Simulation summary

With DFT-PBEsol, we obtain for a neutral Fe vacancy in Fe3GaGe2 [P6/mmm] (36-atom cell) a density of states within about 0.4 eV of the Fermi level of 0.645 states/eV per atom, a spin polarisation near the Fermi level of -46.33 %, a net spin moment of the cell of 24.04 μB and a largest spin moment on one atom of 1.620 μB. Calculations on V3MoO6 [R3] with r2SCAN+U+rVV10 yield a density of 5.44 g/cm³ and an energy above competing phases of 14 meV/atom. Calculations on V2Cr2Al [R-3m] with DFT-r2SCAN (remark: metallic, and in good metals electrons carry most of the heat) yield a bulk over shear modulus of 1.33, a longitudinal sound speed of 5.88 km/s, a transverse sound speed of 3.60 km/s, a mean sound speed of 3.98 km/s, a Debye temperature of 498 K and a minimum lattice thermal conductivity of 1.3 W/(m K). With DFT-r2SCAN, we obtain for NaGaS2 [I-42d] a field gradient Vzz (Na) of 1.15 ×10²¹ V/m², a field gradient's asymmetry (Na) of 0.00, a quadrupole coupling size (Na) of 2.89 MHz, a highest NQR line (Na) of 1.45 MHz, a field gradient Vzz (Ga) of 3.16 ×10²¹ V/m² and a field gradient's asymmetry (Ga) of 0.00. Calculations on ThRh3As2 [C2/m] with DFT-r2SCAN yield a bulk modulus of 179 GPa. Calculations on F-43m NiMnSb(110) on Cm ScAl3N4(010) [wurtzite (11-20)] with r2SCAN+rVV10 with HSE06 band edges (remark: this method failed a lab check: a barrier's change between two metals on one substrate) yield an electron barrier of 2.52 eV and a hole barrier of 2.52 eV. Calculations on TaNiAs [P63/mmc] with DFT-PBEsol yield a lowest optical phonon at the zone centre (negative if imaginary) of 76.09 cm⁻¹. Calculations on Ga3AsTe2Se [Cm] with DFT-HSE06 yield a calculated band gap of 1.4 eV. Calculations on PbGe3Si14C2 [Pm] (+1% biaxial strain in the (100) plane) with DFT-HSE06 yield a calculated smallest direct gap of 0.178 eV. With r2SCAN+rVV10, we obtain for GaS [R3m] (at 300 K) a median speed (heat carriers along the worst direction) of 1.5 km/s and a median lifetime (heat carriers along the worst direction) of 74 ps. With DFT-r2SCAN, we obtain for CaAgIn [Pnma] an electrons per atom (filled shells, Ag 4d) of 9.8, a band centre from the Fermi level (filled shells, Ag 4d) of -5.20 eV, an electrons per atom (filled shells, In 5s) of 1.5, a band centre from the Fermi level (filled shells, In 5s) of -5.55 eV, an electrons per atom (filled shells, In 5p) of 2.9 and a band centre from the Fermi level (filled shells, In 5p) of -2.07 eV. Calculations on Na8As2Se [C2/m] with r2SCAN+rVV10 yield a highest phonon frequency of 242 cm-1, a highest longitudinal phonon frequency at gamma of 242 cm-1, a mean phonon frequency of 138 cm-1, a Debye temperature of the mean phonon frequency of 264 K, a widest phonon gap of 0 cm-1 and a zero point energy of 25.6 meV/atom. With DFT-r2SCAN, we obtain for Ti2NbRh2Al5 [P4/mbm] an electrons per atom (filled shells, Al 3p) of 2.3 and a band centre from the Fermi level (filled shells, Al 3p) of -3.75 eV. With rVV10, we obtain for WSeTe [P-3m1] a volume of 24 Å³/atom. With DFT-r2SCAN, we obtain for a Zr3TiO(110) slab [Pm-3m] (terminated by a half-occupied layer of Zr over ZrTiO) an outer atoms move out from slab middle (Zr) of -0.53 Å. Calculations on C11H8FeN4O7 [P-1] with r2SCAN+rVV10 yield an electrons per atom (filled shells, N 2p) of 3.6, a band centre from the valence band top (filled shells, N 2p) of -5.54 eV, an electrons per atom (filled shells, H 1s) of 0.4 and a band centre from the valence band top (filled shells, H 1s) of -9.35 eV.